First-principles data

Calculations on HfZr2O6 in Cm, monoclinic with DFT (r2SCAN) yield a cell volume V (Z = 2) of 245.3 Å³ and a volume per atom of 13.63 Å³. Calculations on InGa7P5As3 in Cm, monoclinic with MACE-MPA-0 (machine-learned potential) yield a conventional cell volume of 722.1 Å³, a number of atoms in the cell of 32 and a volume per atom of 22.57 Å³. With DFT (r2SCAN), we obtain for ScZrInAl in P4mm, tetragonal a volume of the unit cell of 82.60 Å³, a number of formula units Z of 1 and a volume per atom of 20.65 Å³. With PET-MAD-S 1.6 (machine-learned potential), we obtain for MgLiCuZn in F-43m, cubic a volume of the conventional unit cell of 239.6 Å³ and a number of atoms in the cell of 16. With hybrid DFT (HSE06), we obtain for Ti4GaC2Se in P-6m2, hexagonal a cell volume V (8 atoms) of 106.8 Å³ and a volume per atom of 13.35 Å³. With r2SCAN+rVV10, we obtain for B9C2N9 in R3m, rhombohedral a cell volume V (hexagonal axes, Z = 6) of 702.0 Å³. With DFT (r2SCAN), we obtain for Li4LaP2 in R-3m a unit cell volume (hexagonal axes) of 358.5 Å³ and a number of atoms in the cell of 21. With r2SCAN+rVV10, we obtain for TcC5O5Br in Pnma, orthorhombic a unit cell volume of 789.6 Å³ and a number of atoms in the cell of 48. With PET-MAD-S 1.6 (machine-learned potential), we obtain for AlAs a cell volume of 183.4 Å³, a number of atoms in the cell of 8 and a volume per atom of 22.92 Å³. Calculations on Ti4SiN2 in Cmcm, orthorhombic with PET-OMAD-S (machine-learned potential) yield a volume of the unit cell (Z = 4) of 330.6 Å³ and a volume per atom of 11.81 Å³. With DFT (PBEsol), we obtain for NiAu in P4/nmm, tetragonal a unit cell volume (4 atoms) of 54.90 Å³. Calculations on Zr2IrNi3 in R-3m, rhombohedral with DFT (PBEsol) yield a cell volume V (hexagonal axes) of 256.5 Å³ and a number of formula units Z of 3.